Computed values

Within anisotropic Eliashberg theory in r2SCAN, CrB-type SrSi is found to have a T_c (anisotropic Eliashberg, r2SCAN, any SOC correction included) of 0.0 K.